Calculated properties

We ran r²SCAN on TiV₃C (Pnma, no. 62) and found that its imaginary part of the interband dielectric function at 3 eV is 22 and its imaginary part of the interband dielectric function at 5 eV is 10.
When Al₂O₃ (0001) (R3̄c)/SrSi₆N₈ (010) (Imm2) is calculated with r²SCAN+rVV10, the W_sep is 2.32 J m-2, the minimum atom–atom distance between film and substrate is 1.60 Å and the interfacial dipole is -0.857 eV.
When a self-trapped hole polaron in chalcopyrite cadmium germanium phosphide is calculated with r²SCAN (remark: no self-trapped carrier was found), the trapping energy is 0.00 eV.
We ran PBEsol+DMFT on NiVO₄ (Imma, no. 74) and found that its largest long-lived d-shell local moment in the paramagnetic state is 0.930 Bohr magnetons and its maximum short-time (τ = 0) d-shell moment is 1.430 Bohr magnetons.
We ran r²SCAN on Ni5LiP (P4/mmm) (+3% uniaxial strain along [110]) and found that its volume is 11.2 A^3/atom.
When Lu₇ScHf₆N₁₄ (R3̄, no. 148) is calculated with GGA-PBEsol, the incompressibility is 232 GPa.
We ran r²SCAN+rVV10 on CsFeNpS₃ (Cmcm, no. 63) and found that its site-projected magnetic moment of Fe is 3.17 Bohr magnetons and its site-projected magnetic moment of Np is -3.39 Bohr magnetons.
We ran r²SCAN on Nb₄N₂SnS (P6̄m2, no. 187) and found that its DOS within ~0.2 eV of E_F is 0.693 states/eV per atom.
We ran r²SCAN on W₅AuBi (P3m1, no. 156) and found that its enthalpy of formation is 0.04 eV/atom.
We ran r²SCAN+rVV10 on SiTe₂ (silicon ditelluride) (P2₁/c, no. 14) and found that its specific heat capacity at constant volume c_V (T = 298 K) is 0.243 kJ/(kg K).
When ZrTiNbN₃ (P3m1, no. 156) is calculated with RPA@r²SCAN, the enthalpy of formation is -1.54 eV/atom.
When MgInAlSnSb₄ (I4̄, no. 82) is calculated with r²SCAN, the volume is 33.4 A^3/atom.
When Na₂BaPbBr₆ (R3, no. 146) is calculated with r²SCAN+rVV10, the enthalpy of formation is -1.75 eV/atom.
We ran r²SCAN+rVV10 on Nb₆SnPb (Pm3̄, no. 200) and found that its DOS within ~0.4 eV of E_F is 1.102 states/eV per atom.
When CeAcTaN₄ (Cmcm, no. 63) is calculated with HSE06, the computed direct band gap is 1.28 eV, the computed fundamental gap including spin–orbit effects is 1.17 eV and the computed lowest direct energy gap with spin–orbit effects is 1.17 eV.
When η-Ti₃N₂ is calculated with r²SCAN, the imaginary part of the interband dielectric function at 3 eV is 11 and the imaginary part of the interband dielectric function at 5 eV is 5.6.